Computed values

At the r2SCAN+D3(BJ) level, an atomically thin sheet of CuC3NH4I [P-1] (layer number N = 1) shows a cleavage energy of 0.2 J/m².

According to r2SCAN meta-GGA, Rb2Cu2PuS4 [C2/m] has a quadrupole coupling size (Cu) of 5.58 MHz and a highest NQR line (Cu) of 2.95 MHz.

At the HSE06 hybrid DFT level, bromine replacing selenium in YScSe3 [C2/m] (atomic position 4i: 0.25, 0, 0.74) shows a transition level above valence band (+1/0) of 1.43 eV and a transition level below conduction band (+1/0) of 0.01 eV.

According to HSE06 hybrid DFT, InIr2O6 [P2_1/m] has a sizes of the largest moments within atomic spheres (Ir) of 0.22 μB and a sizes of the largest moments within atomic spheres (O) of 0.12 μB.

At the r2SCAN meta-GGA level, Ag5Au [Amm2] shows an interband ε2 (3 eV) of 2.3 and an interband ε2 (5 eV) of 3.9.

At the HSE06 hybrid DFT level, an interstitial hydrogen atom at the interface of SiO2 grown on (001)-oriented Si0.75Ge0.25 (sheet concentration of 1.66×10¹⁴ atoms/cm²) (remark: another sort of site lies lower; energies inside the oxide are probably several eV too high; an idealized interface; this method failed its lab check) shows an energy relative to the main interface site (as an interstitial, in the interior of Si0.75Ge0.25) of 0.49 eV, an energy relative to the main interface site (in place of O, in the interface) of -0.51 eV, an energy relative to the main interface site (as an interstitial, in the interface) of 0.00 eV and an energy relative to the main interface site (as an interstitial, in the interior of SiO2) of 0.96 eV.

According to r2SCAN meta-GGA, Rh4Pt [Immm] has an interband ε2 (0.5 eV) of 110, an interband ε2 (0.75 eV) of 69, an interband ε2 (1 eV) of 59, an interband ε2 (1.25 eV) of 49, an interband ε2 (1.5 eV) of 42 and an interband ε2 (2 eV) of 27.

According to r2SCAN+rVV10, BaLa4Cu4FeO13 [P4/m] has a volume of 12 Å³ per atom.